Simulation summary

PBE+D3(BJ) run on Pb3HgSe4 (Pm) finished: cell volume = 271.5 Å³, number of formula units Z = 1, volume per atom = 33.94 Å³
r²SCAN+D3(BJ)-ATM run on Rh6CuAl5 (Cmmm) finished: volume of the conventional unit cell = 311.7 Å³, number of formula units Z = 2, volume per atom = 12.99 Å³
r²SCAN run on SrPtPb (P213) finished: volume of the conventional unit cell (12 atoms) = 360.9 Å³
r²SCAN run on LaSc2 (R-3m) finished: volume of the unit cell (hexagonal axes, Z = 3) = 253.5 Å³, volume per atom = 28.17 Å³
GGA-PBEsol run on LaY3C8 (Immm) finished: unit-cell volume = 342.1 Å³, number of formula units Z = 2
non-SCC DFTB (tight binding) run on SiO2 (Fd-3m) finished: volume of the unit cell (24 atoms) = 389.2 Å³, volume per atom = 16.22 Å³
r²SCAN+D3(BJ) run on 6R-TaSe2 finished: unit cell volume (hexagonal axes) = 394.0 Å³, number of atoms in the cell = 18
PET-MAD-S 1.6 (machine-learned potential) run on CuGa2PSe2 (I-4m2) finished: volume of the unit cell = 255.7 Å³, number of atoms in the cell = 12
PET-OMAD-S (machine-learned potential) run on rock-salt ScN finished: cell volume V (8 atoms) = 89.09 Å³, volume per atom = 11.14 Å³
HSE run on Cu2AgC3N3S3 (Cm) finished: unit cell volume (24 atoms) = 471.1 Å³
DFT-LDA run on TaNbCo4Al6 (I4/mmm) finished: unit cell volume = 303.3 Å³, number of formula units Z = 2
r²SCAN+D3(BJ)+SOC run on TaNb2C2 (R-3m) finished: conventional cell volume (hexagonal axes) = 191.0 Å³, number of atoms in the cell = 15, volume per atom = 12.73 Å³
r²SCAN+rVV10 run on KFeN (P4/nmm) finished: unit-cell volume (Z = 2) = 135.2 Å³, volume per atom = 22.53 Å³
r²SCAN run on SrSn3Se4 (Pm-3m) finished: cell volume = 226.0 Å³, number of formula units Z = 1, volume per atom = 28.25 Å³
r²SCAN run on Zn3In2F8 (R-3m) finished: cell volume (hexagonal axes, Z = 3) = 693.0 Å³
SevenNet-l3i5 (machine-learned potential) run on NaRb2TeF (P4/mmm) finished: unit cell volume = 154.4 Å³, number of atoms in the cell = 5
r²SCAN run on BaCu2Si (Pmmn) finished: conventional cell volume (Z = 2) = 168.9 Å³
GGA-PBE run on SrGaSiH (P3m1) finished: cell volume V (4 atoms) = 76.72 Å³, volume per atom = 19.18 Å³
GFN1-xTB (tight binding) run on WSSe (P-6m2) finished: unit-cell volume (Z = 4) = 214.9 Å³, volume per atom = 17.91 Å³
PET-MAD-S 1.6 (machine-learned potential) run on CaYCu4 (F-43m) finished: unit cell volume = 404.6 Å³, number of atoms in the cell = 24, volume per atom = 16.86 Å³
HSE run on TaMo5 (Cmmm) finished: unit cell volume (12 atoms) = 189.4 Å³
r²SCAN+D3(BJ) run on Ti2GaO (P63/mmc) finished: unit-cell volume (Z = 2) = 99.96 Å³
r²SCAN run on LuZnSi (P-6m2) finished: volume of the unit cell = 55.20 Å³, number of formula units Z = 1
r²SCAN run on PrScS3 (Pnma) finished: volume of the unit cell (Z = 4) = 451.0 Å³